DFT results

Calculations on a hydrogen self-interstitial in alpha-alane (aluminum hydride) with HSE06 yield a HSE06 defect acceptor level above the VBM of 3.44 eV.